Simulation summary

crystal	symmetry	case	functional	remark	result
rutile hafnia	-	Sc dopant on a Hf site (Sc_Hf)	r²SCAN with HSE06 band edges	further charges may be stable	zero phonon line (electron capture at charge 0) 5.04 eV; relaxation energy (electron capture at charge 0) 1.26 eV; mean phonon energy (electron capture at charge 0) 50 meV; lower bound on the Huang Rhys factor (electron capture at charge 0) 25.3; classical barrier to nonradiative capture (electron capture at charge 0) 2.83 eV; emission peak if radiative (electron capture at charge 0) 3.78 eV
Ag2HfF6	P-62m	interstitial H	r²SCAN with HSE06 band edges	-	zero phonon line (hole capture at charge -1) 3.01 eV; relaxation energy (hole capture at charge -1) 1.13 eV; mean phonon energy (hole capture at charge -1) 31 meV; lower bound on the Huang Rhys factor (hole capture at charge -1) 36.4; emission peak if radiative (hole capture at charge -1) 1.88 eV
P₄SiSnZn₂	No. 82	As dopant on a Si site (As_Si)	r²SCAN with HSE06 band edges	-	zero phonon line (hole capture at charge 0) 1.30 eV; relaxation energy (hole capture at charge 0) 0.20 eV; mean phonon energy (hole capture at charge 0) 34 meV; lower bound on the Huang Rhys factor (hole capture at charge 0) 5.9; classical barrier to nonradiative capture (hole capture at charge 0) 1.53 eV; emission peak if radiative (hole capture at charge 0) 1.11 eV
CsOH (cesium hydroxide)	No. 62	vacancy on the O sublattice (V_O)	r²SCAN with HSE06 band edges	further charges may be stable	zero phonon line (electron capture at charge +1) 2.95 eV; relaxation energy (electron capture at charge +1) 2.93 eV
boron trioxide-II	-	Cu in an interstitial position (Cuᵢ)	r²SCAN with HSE06 band edges	further charges may be stable	zero phonon line (electron capture at charge +2) 8.43 eV; relaxation energy (electron capture at charge +2) 1.26 eV; emission peak if radiative (electron capture at charge +2) 7.17 eV; emission width at 300 K (electron capture at charge +2) 0.87 eV
Br₂LaS₂Sb	No. 14	Eu dopant on a La site (Eu_La), Wyck. 4e, frac. coords [0.38, 0.62, 0.26]	r²SCAN+rVV10 with HSE06 band edges	-	zero phonon line (electron capture at charge 0) 1.79 eV; relaxation energy (electron capture at charge 0) 0.23 eV; mean phonon energy (electron capture at charge 0) 23 meV; lower bound on the Huang Rhys factor (electron capture at charge 0) 10.3; classical barrier to nonradiative capture (electron capture at charge 0) 2.57 eV; emission peak if radiative (electron capture at charge 0) 1.55 eV
benitoite-type BaO₉Si₃Sn	-	Sb dopant on a Sn site (Sb_Sn)	r²SCAN with HSE06 band edges	-	zero phonon line (hole capture at charge -1) 4.21 eV; relaxation energy (hole capture at charge -1) 1.46 eV; mean phonon energy (hole capture at charge -1) 73 meV; lower bound on the Huang Rhys factor (hole capture at charge -1) 20.0; classical barrier to nonradiative capture (hole capture at charge -1) 1.29 eV; emission peak if radiative (hole capture at charge -1) 2.75 eV
wurtzite zinc selenide	-	Se self-interstitial (Seᵢ)	r²SCAN with HSE06 band edges	-	zero phonon line (electron capture at charge +1) 1.96 eV; relaxation energy (electron capture at charge +1) 0.29 eV; mean phonon energy (electron capture at charge +1) 23 meV; lower bound on the Huang Rhys factor (electron capture at charge +1) 12.5; classical barrier to nonradiative capture (electron capture at charge +1) 2.45 eV; emission peak if radiative (electron capture at charge +1) 1.67 eV